We ran r2SCAN on orthorhombic YbNiAl4 in #63 and found that its magnetic moment is 0.00 μB/formula unit. When tetragonal ThFe2P2 in #139 is calculated with r2SCAN, the magnetic moment is 0.00 μB per formula unit. When monoclinic Cr2Ti3Nb2O13 in #10 is calculated with r2SCAN+U, the total spin moment per formula unit is 0.00 μB. We ran PBE on Ba2IrH5 in I4mm and found that its magnetic moment is 0.00 μB per formula unit. When rhombohedral Li4Mn(O2)3 in #161 is calculated with PBE0, the magnetic moment is 0.00 μB per formula unit. We ran r2SCAN on hexagonal Y2Mn7B3 in #191 and found that its net magnetic moment is 10.59 μB per formula unit. When triclinic Ba3Cu2O5 in #2 is calculated with r2SCAN, the total magnetic moment per formula unit is 0.00 μB. When tetragonal CsGe4Nb16Te16 in #83 is calculated with PBEsol, the magnetic moment is 0.00 μB/formula unit.